Crystal; Space group; Functional; Total DOS at the Fermi energy calculated with SOC [per eV per atom]
KTlAgCl₄; Cmcm, #63; r2SCAN+rVV10; 0.36
Hf₃NiGe₃; C2/m, #12; r2SCAN; 0.43